First-principles data

| Crystal | Space group | Theory | Result |
|---|---|---|---|
| Ba2Mg2Sb2Te | R-3m | r2SCAN+rVV10 | cell volume (hexagonal axes, 21 atoms) 739.2 Å³; volume per atom 35.20 Å³ |
| NaMgAuF6 | P312 | GGA-PBEsol | unit cell volume 123.3 Å³; number of atoms in the cell 9 |
| Ni6Zn5In | Immm | r²SCAN | unit-cell volume (24 atoms) 292.3 Å³ |
| L10 CoPd | - | r²SCAN | conventional cell volume (2 atoms) 26.25 Å³ |
| LiAg2P | Fm-3m | GGA-PBEsol | unit cell volume (Z = 4) 242.1 Å³ |
| AuIn2Bi | R3m | SevenNet-0 (machine-learned potential) | unit cell volume (hexagonal axes) 330.6 Å³; number of formula units Z 3 |
| TiV2 | P63/mmc | MEAM (force field) | volume of the unit cell (12 atoms) 179.1 Å³ |
| Ti3Se | Pm-3n | PET-OMat-S (machine-learned potential) | unit cell volume 126.7 Å³; number of formula units Z 2 |
| GaAl4PAs4 | Imm2 | r²SCAN | volume of the unit cell 447.1 Å³; number of formula units Z 2; volume per atom 22.36 Å³ |
| Rb2Ba2As | R-3m | optB86b-vdW | unit cell volume (hexagonal axes, Z = 3) 925.3 Å³ |
| Li2TlAsSe2S2 | Fmm2 | LDA | unit-cell volume 691.6 Å³; number of atoms in the cell 32 |
| Co2ZrSi2 | I4/mmm | PET-OMat-S (machine-learned potential) | unit-cell volume (10 atoms) 135.6 Å³; volume per atom 13.56 Å³ |
| Bi2In2Te5 | P-3m1 | vdW-DF-cx | cell volume 287.0 Å³; number of atoms in the cell 9 |
| Sn2Ta2SSe7 | P3m1 | rev-vdW-DF2 | unit-cell volume (12 atoms) 285.0 Å³ |
| TeO2 | Ima2 | MS1 | unit-cell volume (24 atoms) 419.0 Å³ |
| BaPbTi2O6 | Pm | GGA-PBEsol | unit cell volume (Z = 1) 125.8 Å³; volume per atom 12.58 Å³ |
| W2NbCN2 | Pm | GGA-PBE | conventional cell volume (Z = 1) 67.81 Å³; volume per atom 11.30 Å³ |
| ordered AlAs0.4P0.6 | R3m | PET-MAD-S 1.6+D3(BJ) (machine-learned potential) | volume of the unit cell (hexagonal axes, 30 atoms) 634.4 Å³ |
| Y7Cu16Sc8GaTe32 | P1 | HSEsol | conventional cell volume 1699 Å³; number of atoms in the cell 64 |
| Cs2Pb2H3Br3 | Pmm2 | GGA-PBEsol | cell volume V (Z = 1) 337.7 Å³ |
| Hf4NiCu | P4/mmm | GGA-PBEsol | unit cell volume (Z = 1) 106.2 Å³ |
| Ti3B6H | R3 | r²SCAN | unit-cell volume (hexagonal axes, Z = 3) 236.1 Å³ |
| K2ScInCl6 | R-3 | LDA | conventional cell volume (hexagonal axes) 835.0 Å³; number of formula units Z 3 |
| LaY2Ti4N8 | I4/mmm | r²SCAN | cell volume (Z = 2) 396.3 Å³ |
| Ti6PdGaN2 | Amm2 | r²SCAN | unit-cell volume (Z = 2) 272.2 Å³ |
| SnSe2O6 | P21/c | MACE-MPA-0 (machine-learned potential) | unit cell volume (18 atoms) 292.1 Å³ |
| ordered Ir2Ge0.5Si0.5 | P-6m2 | GGA-PBE | volume of the conventional unit cell (6 atoms) 86.04 Å³; volume per atom 14.34 Å³ |
| TmPd6Si4 | P-6m2 | r²SCAN | unit-cell volume (Z = 1) 166.9 Å³; volume per atom 15.17 Å³ |
| Zr3Si | I4/mmm | r²SCAN | unit cell volume (8 atoms) 162.2 Å³ |
| Nb2CuAg3 | P-6m2 | MACE-MPA-0 (machine-learned potential) | cell volume (6 atoms) 99.63 Å³ |
| Cs4Al6O11 | R-3m | r²SCAN | cell volume (hexagonal axes, Z = 3) 1108 Å³; volume per atom 17.59 Å³ |
| Ni4PtCu | Amm2 | r²SCAN | unit cell volume 138.7 Å³; number of formula units Z 2 |